{"formula": "TiZn2Si", "sg": "P4/mmm, no. 123", "case": "-1% (001) biaxial strain", "xc": "HSEsol", "remark": "without LO-TO splitting", "highest zone-center phonon frequency [cm-1]": 363}